DFT results

Q: What does r2SCAN give for InSiTe3 [R-3]?
A: The theoretical minimum vertical gap between the valence and conduction bands is 1.06 eV.

Q: What does r2SCAN give for Na3HO [R3c]?
A: The formation energy is -0.90 eV atom⁻¹.

Task: estimate the r2SCAN result for α-NaFeO2-type HfSrN2.
Answer: maximum eigenvalue of the hole effective-mass tensor 1.10 m₀, hole density-of-states effective mass 0.94 m₀, splitting between the top two valence bands at the VBM 0.00 eV, minimum VB1–VB2 splitting over states near the VBM 0.00 eV and limited electron DOS mass 0.77 m₀

Task: estimate the PBEsol result for GaYN2 [P-4m2].
Answer: polarization-averaged long-wavelength refractive index 2.682